{"formula": "RbSn2Cl5", "sg": "I4/mcm", "case": "substrate: GaAs(001)", "xc": "r²SCAN+rVV10", "misfit strain for the best simple lattice match to GaAs(001) [%]": 0.1, "lattice mismatch strain on GaAs(001) (best symmetry-preserving match) [%]": 0.1, "epitaxial strain on GaAs(001) (best simple symmetry-preserving lattice match) [%]": 0.1, "MCIA on GaAs(001) (mismatch ≤ 2%) [Å²]": 64}